When LiSc2Nb6O11 (P-3m1, trigonal) is calculated with r2SCAN, the volume is 12 Å³/atom.
When Zr2TiZnN (P4/mmm, tetragonal) is calculated with r2SCAN, the electrons per atom (filled shells, Zr 4d) is 3.1, the band centre from the Fermi level (filled shells, Zr 4d) is -2.12 eV, the electrons per atom (filled shells, Ti 3d) is 2.8, the band centre from the Fermi level (filled shells, Ti 3d) is -1.85 eV, the electrons per atom (filled shells, Zn 3d) is 9.9 and the band centre from the Fermi level (filled shells, Zn 3d) is -7.04 eV.
When an interstitial hydrogen atom in Cd4Te2SeS (I-42m, tetragonal) (defect formation energy minimized over growth conditions) is calculated with r2SCAN+rVV10 with HSE06 band edges (remark: further charges may be stable), the formation energy with Fermi level at valence band top (charge +1) is 0.51 eV and the formation energy with Fermi level at valence band top (charge -1) is 3.11 eV.
When a chlorine-for-oxygen substitution in Mg3TeO6 (R3, rhombohedral) (9b site (0.05, 0.37, 0.28), under growth conditions most favorable to the defect) is calculated with r2SCAN with HSE06 band edges, the formation energy with Fermi level in mid gap is 2.24 eV.
When SrPdZn2Ga (Imm2, orthorhombic) is calculated with r2SCAN, the absorption of a small sphere in water (400 to 700 nm) is 29 μm²/μm³ and the absorption of a small sphere in water (700 to 1350 nm) is 4.5 μm²/μm³.
When PdPt5Ag2 (Immm, orthorhombic) is calculated with EAM (force field), the lowest optical phonon at the zone centre (negative if imaginary) is 69.64 cm⁻¹.
When Y2HgOsO8 (Cmmm, orthorhombic) is calculated with r2SCAN shifted to the HSE06 gap, the theoretical onset above band gap is 0.17 eV, the onset of direct absorption at 10 per μm is 1.74 eV and the efficiency of an ideal solar cell 0.5 μm thick by direct absorption is 27.5 %.
We ran PBEsol+DMFT on VIn15 (Immm) (close pair) and found that its largest lasting moment of a d shell in the paramagnet is 3.304 μB and its largest instantaneous moment of a d shell is 3.512 μB.